| formula | functional | result |
|---|---|---|
| Sr3SiO5(101) (P4/ncc)/CdZnTe2(100) (P-4m2) [zincblende (110)] heterostructure | r2SCAN+rVV10 with HSE06 band edges | VBO (Sr3SiO5 relative to CdZnTe2) -1.96 eV; CBO (Sr3SiO5 relative to CdZnTe2) 2.12 eV |
| BaTe(100) (Fm-3m)/BaS3(100) (P-42_1m) heterostructure, coincidence cell 2 | r2SCAN+rVV10 with HSE06 band edges | VBO (BaTe relative to BaS3) 0.862 eV; CBO (BaTe relative to BaS3) 0.454 eV |
| BaZrO3(100) (Pm-3m)/HgCdTe2(001) (P-4m2) [zincblende (100)] heterostructure | r2SCAN+rVV10 with HSE06 band edges | VBO (BaZrO3 relative to HgCdTe2) -1.86 eV; CBO (BaZrO3 relative to HgCdTe2) 2.39 eV |
| BaSnO3(100) (Pm-3m)/TiO2(100) (P4_2/mnm) heterostructure | r2SCAN+rVV10 with HSE06 band edges | VBO (BaSnO3 relative to TiO2) -1.12 eV; CBO (BaSnO3 relative to TiO2) -1.91 eV |
| NiO(100) (Fm-3m)/SnSe(010) (Cmcm) heterostructure | r2SCAN+rVV10 with HSE06 band edges | VBO (NiO relative to SnSe) -1.08 eV; CBO (NiO relative to SnSe) 3.06 eV |
| CdZnTe2(001) (P-4m2) [zincblende (100)]/PbTiO3(100) (P4mm) heterostructure | r2SCAN+rVV10 with HSE06 band edges | VBO (CdZnTe2 relative to PbTiO3) 1.97 eV; CBO (CdZnTe2 relative to PbTiO3) 0.645 eV |
| BaMg2P2(0001) (P-3m1)/SiGe(110) (F-43m) heterostructure | r2SCAN+rVV10 with HSE06 band edges | VBO (BaMg2P2 relative to SiGe) -1.25 eV; CBO (BaMg2P2 relative to SiGe) -0.498 eV |
| InSb(100) (F-43m)/La2O3(0001) (P-3m1) heterostructure | r2SCAN+rVV10 with HSE06 band edges | VBO (InSb relative to La2O3) 2.78 eV; CBO (InSb relative to La2O3) -2.41 eV |
| Cu2GeS3(010) (Cc)/HfO2(100) (P4_2/nmc) heterostructure | r2SCAN+rVV10 with HSE06 band edges | VBO (Cu2GeS3 relative to HfO2) 4.04 eV; CBO (Cu2GeS3 relative to HfO2) -1.03 eV |
| BaZnOS(010) (Cmcm)/AlF3(11-20) (R-3c) heterostructure | r2SCAN+rVV10 with HSE06 band edges | VBO (BaZnOS relative to AlF3) 6.31 eV; CBO (BaZnOS relative to AlF3) -1.06 eV |
| Fm-3m BaTe(100) on I-42d CuGaTe2(110) | r2SCAN+rVV10 with HSE06 band edges | VBO (BaTe relative to CuGaTe2) -0.77 eV; CBO (BaTe relative to CuGaTe2) 0.07 eV |
| BaF2(111) (Fm-3m)/Al5C3N(0001) (P6_3/mmc) heterostructure | r2SCAN+rVV10 with HSE06 band edges | VBO (BaF2 relative to Al5C3N) -5.46 eV; CBO (BaF2 relative to Al5C3N) 1.08 eV |
| LaFeO3(100) (Pnma)/AlGaAs2(112) (P-4m2) [zincblende (110)] heterostructure | r2SCAN+rVV10 with HSE06 band edges | VBO (LaFeO3 relative to AlGaAs2) -2.64 eV; CBO (LaFeO3 relative to AlGaAs2) -0.731 eV |
| CsF(100) (Fm-3m)/As2Se3(010) (P2_1/c) heterostructure | r2SCAN+rVV10 with HSE06 band edges | VBO (CsF relative to As2Se3) -1.64 eV; CBO (CsF relative to As2Se3) 3.74 eV |
| Al2O3(100) (C2/m)/Na2O(110) (Fm-3m) heterostructure | r2SCAN+rVV10 with HSE06 band edges | VBO (Al2O3 relative to Na2O) 0.34 eV; CBO (Al2O3 relative to Na2O) 3.39 eV |
| P63/m Si3N4(10-10) on Pnma YCrO3(001) | r2SCAN+rVV10 with HSE06 band edges | VBO (Si3N4 relative to YCrO3) 1.41 eV; CBO (Si3N4 relative to YCrO3) 2.77 eV |